CdCr2SiO6 in P-3m1
functional: DFT-LDA
remark: another spin order may be lower
total spin moment: 4.47 μB/formula unit

Lu2HfN3Cl in P-6m2
functional: r2SCAN+rVV10
total spin moment: 0.00 μB/formula unit

Mg2In2S5 in P-3m1
functional: optB86b-vdW
total spin moment: 0.00 μB/formula unit

Rh3Sb2 in P-6m2
functional: r2SCAN meta-GGA
total spin moment: 0.00 μB/formula unit

Rh2CoSn in I4/mmm
functional: GGA-PBEsol
total spin moment: 2.20 μB/formula unit

Ga3AlN4 in Pmn21
functional: HSE06 hybrid DFT
total spin moment: 0.00 μB/formula unit

TiMnIrPt in Pmmm
functional: HSE06 hybrid DFT
remark: another spin order may be lower
total spin moment: 3.78 μB/formula unit

Fe2PdPt in I-4m2
functional: r2SCAN meta-GGA
remark: another spin order may be lower
total spin moment: 7.10 μB/formula unit